DFT results

DFT (r2SCAN) predicts that scheelite-type SrMoO4 (I41/a) has a cell volume V (24 atoms) of 350.9 Å³. DFT (PBE) gives bcc elemental iron (No. 229) a cell volume V of 22.70 Å³ and a number of atoms in the cell of 2. hybrid DFT (HSE06) gives NbV (No. 25) (remark: doubtful: it relaxed to a cell whose proportions differ from the given one's by over 8%) a cell volume V of 124.3 Å³ and a number of formula units Z of 4. DFT (r2SCAN) gives Ca2GeO10Si3 (No. 2) a cell volume V (16 atoms) of 166.8 Å³. r2SCAN+rVV10 predicts that Co2HfP2 (No. 164) has a cell volume V (5 atoms) of 67.87 Å³ and a volume per atom of 13.57 Å³. hybrid DFT (HSE06) gives BrCl5LuNa3 (No. 1) a cell volume V (10 atoms) of 273.8 Å³. DFT (r2SCAN) predicts that CeMgNSb (No. 129) has a cell volume V (Z = 2) of 172.0 Å³ and a volume per atom of 21.50 Å³. DFT (r2SCAN) gives LiTbSe2 (R-3m) a cell volume V (hexagonal axes) of 280.1 Å³ and a number of atoms in the cell of 12. DFT (r2SCAN) gives AlHf2N3Ti2 (No. 194) a cell volume V of 199.7 Å³ and a number of atoms in the cell of 16. optB88-vdW gives In4SSe3 (No. 156) a cell volume V of 242.6 Å³, a number of atoms in the cell of 8 and a volume per atom of 30.33 Å³. DFT (r2SCAN) gives Co3Mn2Sb2 (No. 160) a cell volume V (hexagonal axes) of 303.9 Å³ and a number of formula units Z of 3. DFT (r2SCAN) predicts that Ni15RhZn4 (No. 123) has a cell volume V of 222.0 Å³ and a number of formula units Z of 1. DFT-LDA gives RbLuTe2 (P63/mmc) a cell volume V of 268.1 Å³ and a number of atoms in the cell of 8. MS-B86bl predicts that fcc copper has a cell volume V of 45.58 Å³, a number of atoms in the cell of 4 and a volume per atom of 11.39 Å³. vdW-DF-cx predicts that HfZr2S3Se3 (R3) has a cell volume V (hexagonal axes) of 632.8 Å³ and a number of formula units Z of 3. SevenNet-0 (machine-learned potential) gives γ-CsPbI3 (Pnma) a cell volume V of 989.1 Å³ and a number of formula units Z of 4.